Calculated properties

When InFe$_4$Nb (#216) is calculated with r2SCAN, the unit cell volume (Z = 4) is 335.0 Å³ and the volume per atom is 13.96 Å³.